OFR2 run on Ti4VIr3 (space group No. 139) finished: density of states within about 0.2 eV of the Fermi level = 0.478 states/eV per atom
r2SCAN meta-GGA run on Ta2CoSi2 (space group No. 12) finished: density of states within about 0.2 eV of the Fermi level = 0.436 states/eV per atom
LDA+SOC run on RhNi4 (space group No. 139) finished: density of states within about 0.2 eV of the Fermi level = 1.829 states/eV per atom, largest spin moment on one atom = 0.612 μB, largest orbital moment on one atom, in size = 0.053 μB
HISS run on Fe3CoPdNi (space group No. 156) finished: density of states within about 0.2 eV of the Fermi level = 0.346 states/eV per atom, spin polarisation near the Fermi level = -44.45 %, largest spin moment on one atom = 3.336 μB